[r2SCAN] MgSn2O5 (Cmcm): wavenumber ν̃ of the most intense IR line = 412 cm^-1, intensity of the strongest IR band = 988 km/mol, total infrared intensity = 5311 km/mol, highest longitudinal-optic (LO) polar mode frequency = 766 cm^-1